Compound	Symmetry	Theory	Cell volume V [Å³]	Number of atoms in the cell	Volume per atom [Å³]
ZrS$_{2}$	P-3m1, trigonal	DFT (LDA)	63.25	3	21.08